Computed values

Crystal; Space group; Method; Nearest neighbours (H–N) [Å]; Nearest neighbours (N–N) [Å]; Nearest neighbours (C–N) [Å]
(N2H5)2(C2N8); P-1; r²SCAN+rVV10; 1.03; 1.31; 1.34